First-principles data

Compound, Symmetry, System, Method, Remark, Result
Ra2ScOsO6, Fm-3m, -, DFT (r2SCAN), -, radium electric field gradient (V_zz) 0.52 ×10²¹ V/m²; (V_xx − V_yy)/V_zz at the Ra site 0.00; scandium electric field gradient (V_zz) -0.26 ×10²¹ V/m²; (V_xx − V_yy)/V_zz at the Sc site 0.00; magnitude of the Sc quadrupole coupling constant 1.39 MHz; highest nuclear quadrupole resonance frequency of scandium 0.298 MHz
La12Sc8Al11BO48, #82, site: La1, "PBEsol, at the ground state's structure", -, predicted Ce³⁺ 5d level position below the host CBM 0.34 eV
Sr3Rh2P (strontium rhodium phosphide), #167, -, DFT (r2SCAN), -, plasma frequency 3.91 eV; rms electron group velocity at E_F 5.81 ×10⁵ m/s; resistivity–mean free path product (ρλ) 19.7 ×10⁻¹⁶ Ω m²; min. plasma freq. 1.33 eV; largest principal plasma frequency 6.50 eV; resistivity scaling figure of merit ρλ for the best axis 7.36 ×10⁻¹⁶ Ω m²
CaYb2SbBr3, #123, -, r2SCAN+rVV10, -, calcium electric field gradient (V_zz) -4.53 ×10²¹ V/m²; (V_xx − V_yy)/V_zz at the Ca site 0.00; magnitude of the Ca quadrupole coupling constant 4.47 MHz; highest nuclear quadrupole resonance frequency of calcium 0.958 MHz; antimony electric field gradient (V_zz) -0.005 ×10²¹ V/m²; (V_xx − V_yy)/V_zz at the Sb site 0.00
ordered Sr1.5Ca0.5CuO3, #8, at 300 K, DFT (r2SCAN), -, median phonon mean free path for heat conduction 28 nm; median phonon group velocity (heat-carrying modes) 3.3 km/s; median heat-carrier lifetime 8.0 ps
MnInO4F2 (001), #67, -, "HSE06, as a correction to r2SCAN+rVV10", the crystal distorts in a learned potential, "surface IP (HSE06) 9.84 eV; E_vac − E_CBM (HSE06, most stable face) 6.53 eV"
Li2AgScI6, R3, -, r2SCAN+rVV10 shifted to the HSE06 gap, -, refractive index extrapolated to infinite wavelength 2.16; ε_inf 4.67; refractive index at a wavelength of 589 nm 2.27; double refraction at long wavelengths 0.018; optical anisotropy Δn (589 nm) 0.022; Abbe number (ν_d) 12
IrSF, P3m1, -, optPBE-vdW, -, bulk modulus 52 GPa